orthorhombic CuTe(001)/tetragonal BaSe₃(100) by r2SCAN+rVV10 => smallest cross-interface atomic separation 3.24 angstrom, interface dipole potential step ΔV -0.21 eV
tetragonal VNi₃(101)/hexagonal ZnO(101̄0) by r2SCAN+rVV10 => smallest cross-interface atomic separation 1.79 angstrom, interface dipole potential step ΔV -0.415 eV
cubic Ti₃AlC(100)/hexagonal MoTe₂(0001) by r2SCAN+rVV10 => smallest cross-interface atomic separation 2.81 angstrom, interface dipole potential step ΔV -0.63 eV
cubic Al(110)/rhombohedral CuCrO₂(112̄0), lattice match 3 by r2SCAN+rVV10 => smallest cross-interface atomic separation 1.83 angstrom, interface dipole potential step ΔV 0.677 eV
Fm-3m BaTe(100) on F-43m SiC(100) by r2SCAN+rVV10 => smallest cross-interface atomic separation 2.17 angstrom
cubic BP(100)/cubic NaCl(100), lattice match 2 by r2SCAN+rVV10 => smallest cross-interface atomic separation 3.06 angstrom
W(110) (Im3̄m)/tetragonal AgGaTe₂(110) by r2SCAN+rVV10 => smallest cross-interface atomic separation 2.58 angstrom, interface dipole potential step ΔV 0.846 eV
cubic VN(100)/tetragonal Bi₂OS₂(001) by r2SCAN+rVV10 => smallest cross-interface atomic separation 2.62 angstrom
cubic ZnGa₂O₄(100)/cubic MgSe(100) by r2SCAN+rVV10 => smallest cross-interface atomic separation 1.92 angstrom
cubic Rh(100)/hexagonal GaN(112̄0) by r2SCAN+rVV10 => smallest cross-interface atomic separation 2.08 angstrom, interface dipole potential step ΔV 0.290 eV
Cmcm YSi(010) on Cmcm La3TaO7(001) by r2SCAN+rVV10 => smallest cross-interface atomic separation 2.15 angstrom, interface dipole potential step ΔV -0.193 eV
hexagonal Zr₅Ge₃(101̄0)/cubic SrTiO₃(110) by r2SCAN+rVV10 => smallest cross-interface atomic separation 2.10 angstrom, interface dipole potential step ΔV -0.04 eV
I-42d CuAlTe2(001) on F-43m GaSb(100), fit 2 by r2SCAN+rVV10 => min. cross-interface atomic distance 2.52 angstrom
P63/m Nb3Se4(10-10) on I-42d SiO2(001) by r2SCAN+rVV10 => smallest cross-interface atomic separation 2.28 angstrom, interface dipole potential step ΔV -4.57 eV
I41md NbAs(001) on P-3m1 Ag2F(01-11) by r2SCAN+rVV10 => smallest cross-interface atomic separation 2.14 angstrom
hexagonal LaGa₂(101̄2)/tetragonal ZnSnSb₂(100), lattice match 2 by r2SCAN+rVV10 => smallest cross-interface atomic separation 2.59 angstrom, interface dipole potential step ΔV -1.98 eV
orthorhombic Cu₃Sn(021)/cubic SrSe(100) by r2SCAN+rVV10 => smallest cross-interface atomic separation 2.54 angstrom, interface dipole potential step ΔV 1.48 eV
I4/mmm Y2BiO2(103) on R-3m Ba3Nb2O8(01-12) by r2SCAN+rVV10 => smallest cross-interface atomic separation 2.19 angstrom, interface dipole potential step ΔV 1.05 eV
I41md TaP(103) on Ia-3 In2O3(110) by r2SCAN+rVV10 => smallest cross-interface atomic separation 1.93 angstrom, interface dipole potential step ΔV 0.672 eV
cubic LiGa(110)/cubic LiI(100) by r2SCAN+rVV10 => smallest cross-interface atomic separation 2.70 angstrom, interface dipole potential step ΔV 0.809 eV
I4/mcm Ta2Ni(211) on P4mm BaTiO3(210) by r2SCAN+rVV10 => smallest cross-interface atomic separation 1.89 angstrom, interface dipole potential step ΔV 1.32 eV
Im-3m W(111) on Pnma Sb2Se3(100) by r2SCAN+rVV10 => smallest cross-interface atomic separation 2.47 angstrom, interface dipole potential step ΔV -0.881 eV
tetragonal NbIr(110)/trigonal CaCd₂Sb₂(0001) by r2SCAN+rVV10 => smallest cross-interface atomic separation 2.63 angstrom, interface dipole potential step ΔV 0.89 eV
hexagonal Ni₃N(0001)/rhombohedral Bi₂Se₃(0001) by r2SCAN+rVV10 => smallest cross-interface atomic separation 2.26 angstrom, interface dipole potential step ΔV 0.08 eV